[r2SCAN+U] trigonal LiPbUCl6 (P-31c, #163): spin splitting between the valence band edges = 2.48 eV, opposite-spin conduction band edge above the CBM = 0.20 eV
[r2SCAN+rVV10] amorphous Si-Se-Ge (36 at.% Se and 28 at.% Ge, balance Si) (remark: a learned potential made the glass): high-frequency dielectric constant = 10.6, static dielectric constant = 13.7
[r²SCAN] monoclinic Ca2PtSnO6 (P2_1/c, #14): single-crystal elastic constant C11 = 253 GPa, single-crystal elastic constant C12 = 152 GPa, single-crystal elastic constant C13 = 106 GPa, single-crystal elastic constant C22 = 293 GPa, single-crystal elastic constant C23 = 109 GPa, single-crystal elastic constant C33 = 299 GPa
[r2SCAN+rVV10] orthorhombic TlCuPaSe3 (Cmcm, #63): largest sphere-integrated spin magnetic moment = 0.97 μB
[r²SCAN] monoclinic Sr2AgIn6 (C2/m, #12): interband part of Im ε(ω) at a photon energy of 0.5 eV = 77, interband part of Im ε(ω) at a photon energy of 0.75 eV = 57, interband part of Im ε(ω) at a photon energy of 1 eV = 40, interband part of Im ε(ω) at a photon energy of 1.25 eV = 35, interband part of Im ε(ω) at a photon energy of 1.5 eV = 31, interband part of Im ε(ω) at a photon energy of 2 eV = 19
[r²SCAN] orthorhombic LaNi2Al (Pmmn, #59): CIE L* = 79, CIELAB a* (+ red, − green) = 3, CIE b* = 3, CIELAB chroma C* = 4
[r2SCAN with HSE06 band edges] carlfriesite (CaTe3O8), C substitutional on O, site 8f at 0.1 0.24 0.12: (+4/+2) thermodynamic transition level above the valence band edge = 1.09 eV, (+4/+2) thermodynamic transition level below the conduction band edge = 2.61 eV
[r2SCAN with spin–orbit coupling] orthorhombic AuTe2Cl (Cmcm, #63), n-type carriers (remark: The undoped crystal's own electrons and holes change the coefficient by 10 μV/K or more up to 10²⁰ per cm³ at 300 K, up to 10²¹ at 600 K and up to 10²¹ at 900 K, and the second set's often at heavier doping and lower temperature too. Those values hang on the overlap, and on giving electrons and holes the same relaxation time. r2SCAN can close a real gap. HSE06 gives these bands no gap): largest ratio of power factor to scattering time at 300 K = 18 ×10¹⁰ W/(m K² s), largest ratio of power factor to scattering time at 600 K = 44 ×10¹⁰ W/(m K² s), largest ratio of power factor to scattering time at 900 K = 60 ×10¹⁰ W/(m K² s)
[r2SCAN+rVV10] monoclinic Al4(P2S6)3 (C2, #5), at 300 K: cubic-to-harmonic force ratio in percent at classical thermal displacements = 14, percent 4-phonon contribution to τ⁻¹ of heat-carrying phonons = 4, tunnelling contribution as a percentage of thermal conductivity = 4
[r²SCAN] tetragonal Sr2Pb2EuCu3O8 (P4/mmm, #123): net magnetic moment μ = 0.00 μ_B/atom
[PET-OMAD-S (machine-learned potential)] Cd3Zn2S2Te3 (Imm2): enthalpy of formation = -0.47 eV per atom
[r2SCAN+rVV10] tetragonal CuInGeSe4 (001) (I-4, #82), top layer a half-occupied layer of Ge, then 2 Se, from the bulk band edges: surface ionization energy = 5.41 eV
[r²SCAN] CaAu4Zn2 (I4/mmm) (remark: metallic, and in good metals electrons carry most of the heat): electronic thermal conductivity κe at 300 K estimated using the Wiedemann-Franz law = 42 W/mK, Pugh's ductility index (B/G) = 5.24, longitudinal speed of sound = 3.27 km/s, transverse wave speed cT = 1.28 km/s, average sound velocity = 1.45 km/s, Debye temp. = 164 K, κph,min = 0.47 W/mK
[r2SCAN+rVV10] tetragonal Zr4PtCu (I422, #97): DOS within ~0.2 eV of EF = 0.977 states/eV per atom
[r2SCAN+rVV10] monoclinic Na3CdSbSe4 (P2_1/c, #14): energy above the ground-state hull = 0.0 meV/atom, E_coh = 2.98 eV per atom, theoretical density = 4.46 g/cm³, formation energy with SOC = -0.942 eV per atom
[r²SCAN] orthorhombic potassium tetrafluorogallate (Pnma, #62): zz component of the Ga electric-field-gradient tensor in its principal axis system = -8.55 ×10²¹ V/m², electric field gradient asymmetry η at the gallium nucleus = 0.03, Ga quadrupolar coupling constant CQ (absolute value) = 35.4 MHz, highest zero-field quadrupole resonance frequency of the Ga nuclei = 17.7 MHz